Simulation summary

FeRh3Al2 (space group P4/mmm) by vdW-DF-cx+SOC → total magnetic moment per atom 0.68 μB/atom